First-principles data

r2SCAN+rVV10 predicts that PtSe in R-3m has a unit-cell volume (hexagonal axes) of 235.8 Å³ and a number of formula units Z of 6.
PBE+D3(BJ) gives MoReSe4 in P-6m2, no. 187 a conventional cell volume (6 atoms) of 115.9 Å³.
GGA-PBEsol predicts that AlB2N4Sc in Pm, no. 6 has a volume of the unit cell of 67.99 Å³, a number of formula units Z of 1 and a volume per atom of 8.499 Å³.
rigid-ion Morse (force field) predicts that scheelite-type zirconium germanate has a volume of the unit cell of 252.9 Å³, a number of atoms in the cell of 24 and a volume per atom of 10.54 Å³.